When La6MgSn2S14 (P3) is calculated with HSE06 hybrid DFT, the theoretical Eg is 3.04 eV.

When Ba2Cu3O5 (Immm, orthorhombic) is calculated with r2SCAN meta-GGA, the centroid of the Ba-projected phonon DOS is 104 cm⁻¹, the centroid of the Cu-projected phonon DOS is 194 cm⁻¹ and the centroid of the O-projected phonon DOS is 330 cm⁻¹.

We ran r2SCAN with HSE06 band edges on Sb-site O in ZrRhSb (F-43m, cubic) (remark: further charges may be stable) and found that its charge-state transition level (0/1−) referenced to the VBM is 0.72 eV, its charge-state transition level (0/1−) under the CBM is 0.82 eV, its charge-state transition level (1−/2−) referenced to the VBM is 0.94 eV, its charge-state transition level (1−/2−) under the CBM is 0.60 eV, its charge-state transition level (2−/3−) referenced to the VBM is 1.20 eV and its charge-state transition level (2−/3−) under the CBM is 0.34 eV.

When SrPr2Sc2O7 (I4/mmm, tetragonal) is calculated with r2SCAN meta-GGA (remark: has imaginary modes; without LO-TO splitting), the top zone-centre optical mode is 697 cm⁻¹.

When PtHfO4 (P2/c, monoclinic) is calculated with r2SCAN, quasi-harmonic to first order, the average linear CTE at 300 K (r2SCAN) is 3.2 ppm/°C, the average linear thermal expansion coefficient from 300 to 1000 K calculated with r2SCAN is 4.4 ppm/°C, the r2SCAN Grüneisen parameter γ at 300 K is 0.78 and the isochoric temperature derivative of pressure at 300 K from r2SCAN is 2.07 MPa/K.

We ran r2SCAN0 on Ni3S2 (R32) and found that its Ni spin magnetic moment ms is 1.24 μB.

When Ca2CoSbO6 (P21/m, monoclinic) is calculated with r2SCAN+U, the me* along b is 5.6 mₑ.

We ran r2SCAN meta-GGA on Pd6In5Sn (Cmmm) and found that its Pd–In nearest-neighbor distance is 2.82 Å and its Pd–Sn nearest-neighbor distance is 2.83 Å.

When holes in KNaGeO3 (Pna21) is calculated with HSE06 + spin-orbit coupling (remark: The holes are so heavy that they may hop rather than move in bands, which the calculation assumes), the absolute Seebeck coefficient S(T = 300 K) at doping level N = 1e+18 cm⁻³ is 775 μV/K, the absolute Seebeck coefficient S(T = 300 K) at doping level N = 1e+19 cm⁻³ is 576 μV/K, the absolute Seebeck coefficient S(T = 300 K) at doping level N = 1e+20 cm⁻³ is 378 μV/K and the absolute Seebeck coefficient S(T = 300 K) at doping level N = 1e+21 cm⁻³ is 179 μV/K.

We ran r2SCAN meta-GGA on Nb12PtGa3 (Pmmm, orthorhombic) and found that its resistivity–mean free path product along the worst axis is 18.7 ×10⁻¹⁶ Ω m².

We ran r2SCAN meta-GGA on BaSeO3 (Pnma) (remark: without LO-TO splitting) and found that its top zone-centre optical mode is 810 cm⁻¹.

When Na4SnSe4(0 0 1) surface (P-421c, tetragonal) (14.5 Å film) is calculated with SCAN, the surface ionization energy is 5.90 eV.

We ran r2SCAN with HSE06 band edges on F-site S in cuspidine (Ca4Si2O7F2) (site 4e at 0.43 0.51 0.6, in the growth that favours it most) and found that its defect formation energy of the 0 charge state for EF at the valence band edge is 2.97 eV and its defect formation energy of the -1 charge state for EF at the valence band edge is 5.22 eV.

We ran r2SCAN meta-GGA on Ba4Au2AsP (P2/m, monoclinic) (remark: doubtful) and found that its hole eff. mass (directional harmonic avg.) is 1.059 mₑ.

We ran r2SCAN meta-GGA on Rh5Sn3 (Pbam, orthorhombic) and found that its theoretical Eg is 0.00 eV.

When double perovskite Cs2NaDyCl6 is calculated with r2SCAN+rVV10 shifted to the HSE06 gap (remark: 4f levels left out), the refractive index in the long-wavelength limit is 1.68, the optical dielectric constant is 2.81, the index of refraction n for 589 nm light is 1.70, the Vd is 46, the direct absorption onset at α = 1 μm⁻¹ is 6.77 eV and the theoretical onset energy in excess of the band gap Eg is 0.17 eV.

When Al6Si5 (R-3c, rhombohedral) (-2.4% biaxial strain in the (0001) plane, other dimensions held) is calculated with HSE06 hybrid DFT, the lowest optical-branch frequency at the BZ center (negative for an imaginary mode) is 67.86 cm⁻¹.

We ran r2SCAN+rVV10 on Mg4Te3S (Pmn21, orthorhombic) and found that its √⟨u_a²⟩ of Mg at 298 K is 0.133 Å, its u_rms(Mg) along b at 298 K is 0.134 Å, its rms thermal displacement of Mg atoms parallel to c at 298 K is 0.138 Å, its √⟨u_a²⟩ of Te at 298 K is 0.125 Å, its u_rms(Te) along b at 298 K is 0.125 Å and its rms thermal displacement of Te atoms parallel to c at 298 K is 0.127 Å.

We ran r2SCAN+rVV10 with HSE06 band edges on a Hg vacancy defect in MgHgCd2S4 (I-42m, tetragonal) (remark: further charges may be stable) and found that its number of unpaired spins in charge state +4 is 0.00, its number of unpaired spins in charge state +2 is 0.00, its number of unpaired spins in charge state -1 is 1 and its number of unpaired spins in charge state -2 is 0.00.

When C22H40N2O4 (P-1, triclinic) is calculated with r2SCAN+rVV10, the VB1–VB2 splitting is 0.02 eV.

When Cs2HgU2Te6 (C2/m, monoclinic) is calculated with r2SCAN+rVV10, the Hg–Te nearest-neighbor distance is 2.76 Å, the U–Te nearest-neighbor distance is 3.01 Å and the Cs–Te nearest-neighbor distance is 3.77 Å.

We ran r2SCAN meta-GGA on Rb3Al2GaBi3H3 (R3, rhombohedral) (+2% uniaxial strain along [1-100]) and found that its volume per atom is 28.3 Å^3/atom.

When manganese orthotellurate (R-3, rhombohedral) (at 600 K) is calculated with r2SCAN+U, the lattice component of thermal conductivity (κl) is 2.1 W m-1 K-1, the isotopically pure κph is 2.1 W m-1 K-1, the lattice contribution to the thermal conductivity with 100 nm grains is 1.9 W m-1 K-1, the lattice thermal diffusivity (D_lat) is 0.66 mm²/s, the isochoric heat capacity Cv is 3.17 MJ/(m³ K) and the heat-capacity-weighted anharmonic phonon linewidth as a percentage of frequency is 7.0.

We ran r2SCAN + spin-orbit coupling on p-type conduction in Cd2OS (Cm, monoclinic) (remark: The undoped crystal's own electrons and holes change the coefficient by 10 μV/K or more up to 10¹⁸ per cm³ at 600 K and up to 10¹⁹ at 900 K, and the second set's often at heavier doping and lower temperature too. Those values, of which some even have their sign reversed, hang on the gap, and on giving electrons and holes the same relaxation time. r2SCAN usually makes a gap too narrow. HSE06 gives these bands a gap of 1.19 eV) and found that its absolute Seebeck coefficient S(T = 300 K) at doping level N = 1e+18 cm⁻³ is 591 μV/K, its absolute Seebeck coefficient S(T = 300 K) at doping level N = 1e+19 cm⁻³ is 394 μV/K, its absolute Seebeck coefficient S(T = 300 K) at doping level N = 1e+20 cm⁻³ is 207 μV/K and its absolute Seebeck coefficient S(T = 300 K) at doping level N = 1e+21 cm⁻³ is 57 μV/K.

We ran HSE06 hybrid DFT on IrPtNi2Al4 (I4mm, tetragonal) (-1.5% uniaxial strain along [110]) and found that its DOS within ~0.2 eV of EF is 0.280 states/eV per atom.

When Ba3CaTa2O9 (P-3m1) is calculated with the RPA on formation and cohesion (on r2SCAN's orbitals), the cohesive energy E_coh from ACFDT-RPA is 6.35 eV per atom and the random-phase-approximation (RPA) formation energy is -3.33 eV per atom.

We ran r2SCAN meta-GGA on CaAg10Zn2 (Fmmm, orthorhombic) and found that its interband part of Im ε(ω) at a photon energy of 0.5 eV is 112, its interband part of Im ε(ω) at a photon energy of 0.75 eV is 62, its interband part of Im ε(ω) at a photon energy of 1 eV is 39, its interband part of Im ε(ω) at a photon energy of 1.25 eV is 24, its interband part of Im ε(ω) at a photon energy of 1.5 eV is 14 and its interband part of Im ε(ω) at a photon energy of 2 eV is 6.3.

We ran r2SCAN+rVV10 on As8Te3 (R-3m) and found that its As-4s N(EF) per eV per As atom is 0.012, its As-4p N(EF) per eV per As atom is 0.068, its Te-5s N(EF) per eV per Te atom is 0.010 and its Te-5p N(EF) per eV per Te atom is 0.044.

We ran DFT (PBEsol) on SrInBi (P3m1, trigonal) and found that its lowest optical-branch frequency at the BZ center (negative for an imaginary mode) is 89.66 cm⁻¹, its κl,avg (300 K) is 2.264 W m-1 K-1, its in-plane (⊥ c) lattice thermal conductivity at 300 K is 2.433 W m-1 K-1, its lattice thermal conductivity κL along c at 300 K is 1.923 W m-1 K-1 and its Tr(κL)/3 at 300 K with zero isotopic mass variance is 2.265 W m-1 K-1.

We ran r2SCAN meta-GGA on BaPdPtSn (R3m) and found that its density of states at the Fermi energy is 0.56 per eV per atom.

We ran r2SCAN meta-GGA on Pt2NiAl (Cmmm, orthorhombic) and found that its main component Vzz of the EFG tensor at Ni is 1.54 ×10²¹ V/m², its magnitude of the Ni quadrupole coupling constant is 6.02 MHz, its position of the highest-frequency peak in the nickel NQR spectrum is 3.06 MHz, its main component Vzz of the EFG tensor at Al is -0.76 ×10²¹ V/m² and its electric field gradient asymmetry η at the aluminum nucleus is 0.65.

When K2NaBi (F-43m) is calculated with DFT (PBEsol) (remark: doubtful: two programs disagree under PBEsol; without LO-TO splitting), the top zone-centre optical mode is 135 cm⁻¹.